crystal  space group  theory  result
Sc5S7  C2/m  DFT (r2SCAN)  unscreened intraband plasma energy 2.05 eV; smallest principal value of unscreened ħω_p 0.87 eV; position of the lowest plasmon resonance 19.52 eV; solar absorptance at zero transmittance 74 %; daylight transmission at 10 nm thickness 80 %; spectral extent of optical hyperbolicity 0.41 eV
Sc2TiN3  I4/mmm  DFT (r2SCAN)  unscreened intraband plasma energy 4.99 eV; position of the lowest plasmon resonance 1.58 eV; width of the transparency window above the plasmon 0.00 eV; solar absorptance at zero transmittance 55 %; daylight transmission at 10 nm thickness 70 %; spectral extent of optical hyperbolicity 0.00 eV
Ca2Cu2In  Cmmm  DFT (r2SCAN)  unscreened intraband plasma energy 5.40 eV; smallest principal value of unscreened ħω_p 4.73 eV; position of the lowest plasmon resonance 10.90 eV; localised surface plasmon Q factor (−ε1/ε2) for 633 nm light 1.1; solar absorptance at zero transmittance 32 %; daylight transmission at 10 nm thickness 45 %
LaHfRh  P4/nmm  DFT (r2SCAN)  unscreened intraband plasma energy 4.45 eV; smallest principal value of unscreened ħω_p 4.07 eV; position of the lowest plasmon resonance 12.32 eV; solar absorptance at zero transmittance 46 %; daylight transmission at 10 nm thickness 28 %; spectral extent of optical hyperbolicity 0.00 eV
MnFe  Pmmn  DFT (r2SCAN)  unscreened intraband plasma energy 3.70 eV; smallest principal value of unscreened ħω_p 1.74 eV; position of the lowest plasmon resonance 15.24 eV; localised surface plasmon Q factor (−ε1/ε2) for 633 nm light 0.03; solar absorptance at zero transmittance 42 %; daylight transmission at 10 nm thickness 18 %
TiNiPtAl  F-43m  DFT (r2SCAN)  unscreened intraband plasma energy 3.98 eV; position of the lowest plasmon resonance 17.27 eV; solar absorptance at zero transmittance 48 %; daylight transmission at 10 nm thickness 26 %; absorptive part ε2 of the interband dielectric function averaged from 800 to 2500 nm 29
Ti5Ir6In  Cmmm  DFT (r2SCAN)  unscreened intraband plasma energy 3.92 eV; smallest principal value of unscreened ħω_p 2.79 eV; position of the lowest plasmon resonance 13.11 eV; solar absorptance at zero transmittance 44 %; daylight transmission at 10 nm thickness 14 %; spectral extent of optical hyperbolicity 0.00 eV
Zr3Mn2Au  P4/mmm  DFT (r2SCAN)  unscreened intraband plasma energy 4.85 eV; smallest principal value of unscreened ħω_p 4.58 eV; position of the lowest plasmon resonance 14.25 eV; localised surface plasmon Q factor (−ε1/ε2) for 633 nm light 0.25; solar absorptance at zero transmittance 41 %; daylight transmission at 10 nm thickness 29 %
CaP5  P21/m  DFT (r2SCAN)  unscreened intraband plasma energy 2.14 eV; smallest principal value of unscreened ħω_p 0.93 eV; position of the lowest plasmon resonance 0.72 eV; interband threshold energy Eib 0.69 eV; width of the transparency window above the plasmon 0.00 eV; solar absorptance at zero transmittance 68 %
Ti2CoZn2  I4/mmm  DFT (r2SCAN)  unscreened intraband plasma energy 3.20 eV; position of the lowest plasmon resonance 14.86 eV; solar absorptance at zero transmittance 44 %; daylight transmission at 10 nm thickness 21 %; absorptive part ε2 of the interband dielectric function averaged from 800 to 2500 nm 35
YCo2Al10  Cmcm  DFT (r2SCAN)  unscreened intraband plasma energy 2.71 eV; smallest principal value of unscreened ħω_p 2.36 eV; position of the lowest plasmon resonance 16.61 eV; localised surface plasmon Q factor (−ε1/ε2) for 633 nm light 0.01; solar absorptance at zero transmittance 38 %; daylight transmission at 10 nm thickness 14 %
MgPd5Bi  P4/mmm  DFT (r2SCAN)  unscreened intraband plasma energy 4.91 eV; smallest principal value of unscreened ħω_p 4.59 eV; position of the lowest plasmon resonance 9.00 eV; localised surface plasmon Q factor (−ε1/ε2) for 633 nm light 0.34; solar absorptance at zero transmittance 36 %; daylight transmission at 10 nm thickness 21 %